Calculated properties

Crystal; Functional; Heat capacity at constant pressure at 300 K by a learned potential [J/(mol K)]
anti-Th3P4-type Y4Sb3; a learned potential, quasi-harmonic to first order, at constant pressure, on a structure that the potential relaxed and DFT didn't; 172.2